Simulation summary

At the PET-MAD-S 1.6 (machine-learned potential) level, zinc oxide [P6₃mc, no. 186] shows a cell volume of 235.9 Å³ and a number of atoms in the cell of 20.
At the MACE-MPA-0 (machine-learned potential) level, Ag2 Mn1 Sb2 Te6 [C2/m, no. 12] shows a cell volume (22 atoms) of 649.6 Å³.
At the rVV10 level, Hf1 Se1 Te1 [Cm, no. 8] shows a cell volume (Z = 6) of 520.5 Å³.
At the rVV10 level, AlGaSnI6 [R3] shows a cell volume V (hexagonal axes, Z = 3) of 1092 Å³.
According to PET-OMat-S (machine-learned potential), Ni5Sn [Cmmm] has a unit-cell volume of 146.1 Å³ and a number of formula units Z of 2.
At the r2SCAN level, Al2 As1 Ga3 In1 Sb5 [P1, no. 1] shows a volume of the conventional unit cell of 346.7 Å³ and a number of atoms in the cell of 12.
According to PBEsol, Zr2Ru3PtSi3 [Amm2] has a conventional cell volume of 268.1 Å³ and a number of formula units Z of 2.
At the r²SCAN+rVV10 level, As2 Bi1 O8 Tl1 [I-4m2, no. 119] shows a volume of the unit cell of 325.7 Å³ and a number of atoms in the cell of 24.
According to rVV10, Co1 I1 Te1 [C2/m, no. 12] has a unit cell volume of 320.2 Å³ and a number of atoms in the cell of 12.
At the r2SCAN level, La3SbN2 [Pmmn] shows a cell volume of 295.3 Å³ and a number of atoms in the cell of 12.
At the SevenNet-0 (machine-learned potential) level, Ge1 Hf1 O8 Si1 Ti1 [I-4m2, no. 119] shows a unit cell volume of 263.6 Å³ and a number of formula units Z of 2.
According to PET-MAD-S 1.6 (machine-learned potential), SiO2 [P6322] has a unit cell volume (12 atoms) of 187.2 Å³.
At the r²SCAN+rVV10 level, BaPb4Se5 [I4/m] shows a cell volume (Z = 2) of 607.8 Å³.
At the MACE-MPA-0 (machine-learned potential) level, Co1 Fe3 Ni1 Pd1 [P4mm, no. 99] shows a unit cell volume (6 atoms) of 74.74 Å³.
At the LDA level, EuGe2-type CaSi2 [P-3m1] shows a unit cell volume (Z = 1) of 60.26 Å³ and a volume per atom of 20.09 Å³.
At the PBE+D3(BJ) level, Al2AsBr [Cm] shows a cell volume V of 650.6 Å³ and a number of formula units Z of 6.
At the LDA level, C1 Cu1 N1 O1 [P6₃mc, no. 186] shows a cell volume V (Z = 2) of 88.59 Å³.
At the r²SCAN+rVV10 level, spinel LiTi2O4 [Fd-3m] shows a volume of the conventional unit cell of 585.2 Å³, a number of formula units Z of 8 and a volume per atom of 10.45 Å³.
At the OFR2 level, Bi1 C1 Ti3 [Pm-3m, no. 221] shows a cell volume of 81.45 Å³ and a number of formula units Z of 1.
At the r2SCAN level, Al2 Be1 P4 Si1 [I-4, no. 82] shows a cell volume (16 atoms) of 296.5 Å³.
According to PET-MAD-S 1.6 (machine-learned potential), Al1 As5 Ga2 In2 [R3m, no. 160] has a cell volume V (hexagonal axes) of 751.9 Å³ and a number of atoms in the cell of 30.
According to r2SCAN, N5 Na1 Sr1 U2 [P4/mmm, no. 123] has a conventional cell volume of 139.2 Å³ and a number of formula units Z of 1.
At the r2SCAN level, Ba1 Ni1 Te3 [P2₁/m, no. 11] shows a volume of the unit cell of 2566 Å³ and a number of atoms in the cell of 80.
According to HSE06, BeSe [P63/mmc] has a conventional cell volume of 58.44 Å³, a number of formula units Z of 2 and a volume per atom of 14.61 Å³.